Computed values

compound  space group  functional  remark  total magnetic moment [μB/formula unit]
NSiTi₃  P4/mmm  DFT-r2SCAN  -  0.23
Ba2LaFe3O9  P-3m1  revPBE  other calculations of this phase find no net moment  10.19
Sc2TcAl  Fm-3m  DFT-r2SCAN  -  0.00
TiV5  P-1  DFT-r2SCAN  -  0.00
La₂MnO₄  I4/mmm  r2SCAN+rVV10  -  0.00
YBiNi2O6  R3  r2SCAN+U  -  0.00
cesium hexafluorogermanate (Cs₂GeF₆)  Fm3̄m  PBE0  -  0.00
AsCo₂Cu₂  P2  DFT-PBE  -  0.00
As₂InTl₃  P1̄  r2SCAN+rVV10  -  0.00
BaKO₆Sb₂  Fm3̄m  r2SCAN+rVV10  -  0.00
Sr2RuPbO6  I4/m  DFT-PBE  another spin order may be lower  2.44
rhombohedral PZO  R3c  DFT-r2SCAN  -  0.00
CdFe2I8  C2/m  r2SCAN+U+rVV10  -  0.00
BBa₃BiO₃  P6₃/mmc  DFT-PBE  -  0.00
Cu₁₃Ge₂  P1̄  DFT-r2SCAN  -  0.00
BeSi₂Te  R3m  r2SCAN+rVV10  -  0.00
Ta2WCo  Fm-3m  rSCAN  another spin order may be lower  1.09
V12Ge3Sb  Pmmm  DFT-r2SCAN  the magnetic order is undecided  0.88
barium indate (Ba₂In₂O₅)  Pbca  DFT-r2SCAN  -  0.00
F₆MnPb  P4/mmm  PBE+D3(BJ)  another spin order may be lower  3.89
PdCd3  I4/mmm  DFT-r2SCAN  -  0.00
CuHgO₆Se₂  P2₁/c  DFT-r2SCAN  -  0.00
Cl₃Cu₂O₄Tc  P2₁  DFT-r2SCAN  -  0.00
CoFe  Pnma  DFT-r2SCAN  another spin order may be lower  4.58